First-principles data

NbVIr₆ in P6̄m2, hexagonal was studied in r2SCAN, where its L* value equals 83, its color coordinate a* equals 0.00, its yellowness (b*) equals -1 and its C*ab equals 1.
MgMoO₄·H₂O in P1̄, triclinic was studied in r2SCAN, where its band-gap shift per unit pressure equals 3.1 meV/GPa, its computed band-gap deformation potential dE_g/d ln V equals -0.16 eV and its B equals 50.8 GPa.
Within r2SCAN, calcium hexafluoroplatinate(IV) in R3̄, rhombohedral (300 K) is found to have an a-axis phonon thermal conductivity κph of 1.6 W/(m K), a lattice thermal conductivity along the b axis of 1.6 W/(m K) and a LTC along the c-axis of 2.3 W/(m K).
orthorhombic PtSi(101) on a trigonal Ge₂Sb₂Te₅(0001) substrate was studied in r2SCAN+rVV10 (remark: this method failed a lab check: work of separation), where its interfacial work of separation equals 0.832 J m⁻².
Within r2SCAN, O migration by the interstitial mechanism in TaC in Fm-3m (rock-salt) is found to have a 3D migration barrier of 0.95 eV.
Y2LuSc3Pd6 in Immm was studied in vdW-DF2, where its cell volume per atom equals 21.1 A^3/atom.
YPt₂Ga₂ in P4/nmm, tetragonal was studied in PBEsol, where its ΔEf equals -0.96 eV per atom.
Within r2SCAN+rVV10 with HSE06 band edges, Hg on the Se site in MgHg₂Se₃ in Imm2, orthorhombic (4d position, fractional coordinates 0, 0.16, 0.25, optimal growth conditions for forming this defect) is found to have an E_f(q = +2, EF = E_VBM) of -0.29 eV, an E_f(q = +1, EF = E_VBM) of 0.66 eV and an E_f(q = 0, EF = E_VBM) of 1.62 eV.
Within r2SCAN, Cd₂OS in Cm, monoclinic is found to have an elastic modulus c44 of 18.9 GPa, an elastic modulus c55 of 17.8 GPa, an elastic modulus c66 of 13.4 GPa, an elastic modulus c15 of 0.1 GPa, an elastic modulus c25 of 5.4 GPa and an elastic modulus c35 of -14.3 GPa.
A S-site vacancy in La₅O₂NS₄ in C2/m, monoclinic (Wyckoff position 4i (0.34, 0, 0.76)) was studied in r2SCAN with HSE06 band edges (remark: further charges may be stable), where its (2+/+) double donor level above the valence band equals 1.39 eV, its (2+/+) double donor level below the conduction band equals 0.89 eV, its (+/0) donor level above the valence band equals 2.19 eV and its (+/0) donor level below the conduction band equals 0.08 eV.
Mn₂Pd₃Al in P2/m, monoclinic was studied in r2SCAN, where its net magnetization equals 0.00 μB per atom.
Within PBEsol, a (11-20) film of Y4C2Te (about 7 Å thick (on the ordered crystal's own axes)) is found to have a work function Φ of 2.93 eV.
Within PBEsol, Cr₂Ru in Fd3̄m, cubic is found to have a cell volume per atom of 11.9 A^3/atom.
Within r2SCAN, CaScPt₂Al in I4̄m2, tetragonal is found to have a L* value of 70, a color coordinate a* of 5, a yellowness (b*) of 1 and a C*ab of 5.
ditantalum silicide in I4/mcm, tetragonal was studied in r2SCAN, where its adhesion work on the Al(111) surface (r2SCAN meta-GGA) equals 3.77 J m⁻².
La₃MgIn₂ in P3̄m1, trigonal was studied in r2SCAN (remark: metallic, and in good metals electrons carry most of the heat), where its κel at 300 K from the Wiedemann–Franz relation equals 5.3 W/(m K), its B/G ratio equals 2.05, its speed of longitudinal sound waves equals 3.54 km/s, its transverse elastic wave velocity vt equals 1.93 km/s, its average acoustic velocity equals 2.15 km/s, its Debye temperature (ΘD) equals 203 K and its amorphous limit of the lattice thermal conductivity equals 0.42 W/(m K).